Calculated properties

According to r2SCAN, monoclinic Fe2AgSr2N3 (C2/c) has a distance to the next valence band of its spin of 0.01 eV.